Calculated properties

formula & symmetry & functional & result \\
\hline
CaAl2As2O7 & R32 & DFT-HSE06 & unit-cell volume (hexagonal axes) 523.8 Å³; number of formula units Z 3 \\
BaPt4Ga & F-43m & DFT (LDA) & cell volume V (24 atoms) 441.8 Å³; volume per atom 18.41 Å³ \\
Si5C3 & P-43m, #215 & DFT-PBE & cell volume 101.9 Å³; number of atoms in the cell 8 \\
Ca2Cu3O5 & Cmmm & DFT-PBEsol & unit-cell volume (Z = 2) 232.8 Å³ \\
AlSc3N4 & P4/mmm, #123 & DFT-PBEsol & cell volume V 84.39 Å³; number of formula units Z 1 \\
CsRuS2O8 & R-3, #148 & DFT-r2SCAN & unit cell volume (hexagonal axes) 541.1 Å³; number of formula units Z 3 \\
γ-Cu3SbS3 & - & r²SCAN+rVV10 & cell volume (28 atoms) 522.5 Å³ \\
ZnAl2O4 spinel & Fd-3m & DFT (LDA) & unit-cell volume 513.0 Å³; number of atoms in the cell 56 \\
V2CdZnO7 & C2, #5 & SevenNet-0 (machine-learned potential) & unit cell volume 301.0 Å³; number of atoms in the cell 22 \\
AuRh2La4 & I-42d, #122 & DFT-r2SCAN & volume of the conventional unit cell (Z = 4) 762.7 Å³ \\
phenacite-type trigermanium tetranitride & - & PET-MAD-S 1.6+D3(BJ) (machine-learned potential) & unit-cell volume (Z = 2) 171.1 Å³ \\
HfSc2Te4 & Cmmm, #65 & DFT-HSE06 & conventional cell volume (14 atoms) 387.0 Å³ \\